Simulation summary

ZnTm2BaO5 (Pnma, No. 62) was studied in BLYP, where its unit cell volume equals 510.5 Å³, its number of formula units Z equals 4 and its volume per atom equals 14.18 Å³.
NbVTaN3 (P3, No. 143) was studied in PBEsol, where its unit cell volume equals 127.2 Å³, its number of formula units Z equals 2 and its volume per atom equals 10.60 Å³.
Ge2BiInTe5 (Cm, No. 8) was studied in PBEsol, where its unit cell volume equals 546.9 Å³ and its number of formula units Z equals 2.
Within vdW-DF, Pd3Te2 (R32, No. 155) is found to have a unit cell volume (hexagonal axes, 15 atoms) of 358.0 Å³.
NiMg2BaH8 (R-3m, No. 166) was studied in r2SCAN+rVV10, where its unit cell volume (hexagonal axes, Z = 3) equals 362.9 Å³ and its volume per atom equals 10.08 Å³.
Within r²SCAN, YScZrO5 (P4mm) is found to have a unit cell volume of 122.4 Å³ and a number of atoms in the cell of 8.
Within r²SCAN, R8 germanium (R-3, No. 148) is found to have a unit cell volume (hexagonal axes) of 500.4 Å³, a number of atoms in the cell of 24 and a volume per atom of 20.85 Å³.
Within r²SCAN, NiYbN (P42/mmc, No. 131) is found to have a unit cell volume (Z = 2) of 83.64 Å³ and a volume per atom of 13.94 Å³.
Within r2SCAN-L, Cr7V (I4/mmm, No. 139) is found to have a unit cell volume (Z = 2) of 183.7 Å³.
TiO2 (titania) (I41/amd, No. 141) was studied in HSE06, where its unit cell volume equals 287.8 Å³ and its number of formula units Z equals 4.
Within PBE, fcc iridium is found to have a unit cell volume of 57.98 Å³, a number of atoms in the cell of 4 and a volume per atom of 14.49 Å³.
Within r²SCAN, Sn13Rh4U3 (Pm-3n, No. 223) is found to have a unit cell volume (Z = 2) of 914.8 Å³.